With r2SCAN+rVV10, we obtain for monolayer phosphorene on Cr(100) (remark: the sheet didn't stay whole) a rigid work of separation of 6.768 J m-2, an interfacial spacing of 1.575 Å, a contact work function of 4.145 eV and an E_vac(with sheet) − E_vac(without sheet) of 0.581 eV. With r2SCAN+rVV10, we obtain for single-layer PdS2 supported on MoSi2(110) (remark: the sheet didn't stay whole) a rigid work of separation of 1.595 J m-2, an interfacial spacing of 2.301 Å, a contact work function of 4.169 eV and an E_vac(with sheet) − E_vac(without sheet) of 0.877 eV. With r2SCAN+rVV10, we obtain for monolayer SnSe on Cr(110) (remark: the sheet didn't stay whole) a rigid work of separation of 4.260 J m-2, a contact work function of 5.012 eV and an E_vac(with sheet) − E_vac(without sheet) of 0.343 eV. Calculations on monolayer MoS2 on TaS2 with r2SCAN+rVV10 yield a rigid work of separation of 0.301 J m-2, an interfacial spacing of 3.31 Å, a contact work function of 6.14 eV and an E_vac(with sheet) − E_vac(without sheet) of -0.191 eV.